At the Boltzmann transport at a constant relaxation time (r2SCAN's bands fitted to HSE06's, with spin-orbit coupling) level, Sn₃Co₄LaSb₉ (space group #146) (temperature: 300, bands: hse06, doping: 19) shows a S (p = 10¹⁹ cm⁻³, T = 300 K, constant τ) of 85 μV K⁻¹, a hole conductivity effective mass at 300 K and a carrier concentration of 10¹⁹ cm⁻³ of 0.14 mₑ, a Nv*K* for 10¹⁹ holes/cm³ at T = 300 K of 1.0, a p-type power factor maximised over carrier concentration at 300 K for a 10 fs scattering time of 12.9 μW/(cm K²), a p-type PF_max (best axis, 300 K, τ = 10 fs) of 18.8 μW/(cm K²) and a peak σS² along the most favourable axis relative to σS² along the least favourable axis at equal p-type doping (300 K) of 1.5.